With r2SCAN, we obtain for Ta2Co3Si in P6_3/mmc an energy above the convex hull of 14 meV/atom, a cohesive energy per atom of 6.19 eV per atom, an electronic DOS g(EF) of 0.91 per eV per atom, a band-structure Sommerfeld coefficient γ_band of 12.96 mJ/(mol K²), a density of 12.55 g/cm3 and a formation energy with SOC of -0.402 eV per atom.